Computed values

r2SCAN+rVV10 with HSE06 band edges gives a film of Ag2F(10-10) [P-3m1] on CsGeI3(11-20) [R3m] (remark: this method failed a lab check: a barrier's change between two metals on one substrate) a Φ_Bn of 0.697 eV and a Φ_Bp of 0.371 eV. HSE06 predicts that the CuAlSe2(110) [I-42d]/BeTe(110) [F-43m] heterointerface (remark: this method missed its lab check) has a conduction band offset E_c(CuAlSe2) − E_c(BeTe) of -0.63 eV. r2SCAN predicts that CaNb2O11P2 [C2/c] (at a temperature of 300 K) has an intragrain lattice thermal conductivity along a for a grain size of 100 nm of 3.0 W m-1 K-1, a lattice thermal conductivity along the b axis within a single 100 nm grain of 1.8 W m-1 K-1 and a c-axis lattice thermal conductivity of a single 100 nm grain of 2.6 W m-1 K-1. r2SCAN+rVV10 predicts that FeB-type TiSi(110) with a RuAl(110) overlayer (remark: this method failed its lab check) has an interfacial cleavage energy of 3.60 J/m^2, an adhesion work (no more than twice the surface energy of the metal) of 3.60 J/m^2 and a θ_c of 71 °. r2SCAN predicts that wurtzite zinc sulphide [P63mc] (at a temperature of 300 K) has a frequency ω at which the normalized cumulative κ_L reaches 50% of 52 1/cm and a frequency ω at which the normalized cumulative κ_L reaches 90% of 104 1/cm. r2SCAN predicts that Sn5Mg2 [Pmmn] has a Drude plasma frequency of 5.67 eV, an RMS Fermi velocity of 8.55 ×10⁵ m/s, a λ × ρ_0 of 14.0 ×10⁻¹⁶ Ω m², a minimum plasma frequency of 4.06 eV, a largest principal plasma frequency of 6.34 eV and a resistivity–mean free path product along the best axis of 11.3 ×10⁻¹⁶ Ω m². r2SCAN predicts that Ga4CdP4S [R3m] has a largest electro-optic tensor element r_ij of 2.26 pm/V, a max. electro-optic FOM (n³r) of 57.1 pm/V and a max. EO figure of merit n³r/ε_r (ε_r parallel to the field) of 5.09 pm/V. r2SCAN predicts that luzonite-type Ga3InP4 (210) (P-terminated, with 2 Ga beneath, from the bulk band edges) has a surface electron affinity (EA) of 3.59 eV. r2SCAN gives W3P [I-42m] an unscreened intraband plasma energy of 2.84 eV, a minimum unscreened plasma energy over polarizations of 2.62 eV, a −Re(ε)/Im(ε) at a wavelength of 633 nm of 0.09, a solar absorptivity of the opaque material of 37 %, a visible light transmittance of a 10 nm film of 16 % and a bandwidth of hyperbolic dispersion of 0.00 eV. PBEsol predicts that Al5PtTaTi [Pmm2] has a softest optical mode frequency at q = 0 (negative if unstable) of 91.87 1/cm, an electron-phonon coupling parameter of 0.299 and a mean free path l_e of conduction electrons at 300 K of 6.553 nm. r2SCAN gives RBBF [R32] (at a temperature of 300 K) a median group velocity v_g of the heat carriers in the most thermally resistive direction of 1.5 km/s and a median relaxation time of heat-carrying phonons along the lowest-κ direction of 6.0 ps. r2SCAN predicts that the Mössbauer hyperfine parameters of 99Ru in PtIrRuTa [Pmmm] has a Ru isomer shift δ (vs. Ru metal) of -0.20 mm/s, a Ru Mössbauer quadrupole coupling constant e²qQ of -0.17 mm/s, a Ru-site V_zz of -2.23 ×10²¹ V/m² and an EFG asymmetry parameter η at the Ru site of 0.92. r2SCAN gives copper indium sulfide [R3m] a stiffness matrix element C11 of 112 GPa, a stiffness matrix element C12 of 55.7 GPa, a stiffness matrix element C13 of 38.6 GPa, a stiffness matrix element C33 of 119 GPa, a stiffness matrix element C44 of 15.8 GPa and a stiffness matrix element C14 of -7.7 GPa. PET-OMAD-S (machine-learned potential) gives Cd2Pt4Y3Ca [C2] a softest optical mode frequency at q = 0 (negative if unstable) of 51.23 1/cm. PET-MAD-S 1.6 (machine-learned potential) gives Zn3Cd5S3Se5 [P3m1] a single-crystal elastic constant C44 of 15.61 GPa and a ν_VRH of 0.351. HSE06 gives Ba2Sr2Hg3Ga [Pmm2] (1 + 1 superlattice) a computed energy gap of 0.00 eV.